First-principles data

r2SCAN meta-GGA predicts that Os1 Re1 (space group P-6m2, #187) has a cell volume V of 28.64 Å³ and a number of formula units Z of 1.
PET-MAD-S 1.6 (machine-learned potential) predicts that Hf1 Ni3 P4 Pd1 Ti2 (space group Pm, #6) has a unit cell volume (Z = 1) of 155.8 Å³.